{"compound": "ScAsO4", "space_group": "I-4", "method": "r2SCAN", "unit-cell volume (12 atoms) [Å³]": 270.2}